We ran r²SCAN on Ir2AuIn4 (R-3m) and found that its ρλ along the worst axis is 16.6 ×10⁻¹⁶ Ω m². We ran r²SCAN on Pd₁₂In₃Ge (P4/mmm) and found that its ρλ along the worst axis is 16.1 ×10⁻¹⁶ Ω m². When ScNb₂Mn₉ (C2/m) is calculated with r²SCAN, the ρλ along the worst axis is 51.4 ×10⁻¹⁶ Ω m². When Mg₂Sb (P4/nmm) is calculated with r²SCAN, the ρλ along the worst axis is 24.7 ×10⁻¹⁶ Ω m². When Sr₂LuRhO₆ (P2₁/c) is calculated with r²SCAN, the ρλ along the worst axis is 40.7 ×10⁻¹⁶ Ω m² and the transport spin polarization Pt is -100 %. When PdPtGe2 (Pmn21) is calculated with r²SCAN, the ρλ along the worst axis is 20.5 ×10⁻¹⁶ Ω m². When SrRh2Sn (P63/mmc) is calculated with r²SCAN, the ρλ along the worst axis is 28.5 ×10⁻¹⁶ Ω m². We ran r²SCAN on Ca₄MgPd₅ (P4/mmm) and found that its ρλ along the worst axis is 20.7 ×10⁻¹⁶ Ω m². We ran r²SCAN on CaZn8 (I4/mmm) and found that its ρλ along the worst axis is 13.9 ×10⁻¹⁶ Ω m². We ran r²SCAN on Co5Rh (Amm2) and found that its ρλ along the worst axis is 10.2 ×10⁻¹⁶ Ω m² and its transport spin polarization Pt is 48 %. We ran r²SCAN on Hf₂IrCu (P2₁/m) and found that its ρλ along the worst axis is 21.9 ×10⁻¹⁶ Ω m². When Ba5Mg4Ga4 (I4/m) is calculated with r²SCAN, the ρλ along the worst axis is 39.4 ×10⁻¹⁶ Ω m² and the transport spin polarization Pt is -15 %.